- RhCoAl₂ (P4/mmm): SevenNet-0 (machine-learned potential) unit cell volume 50.66 Å³, number of atoms in the cell 4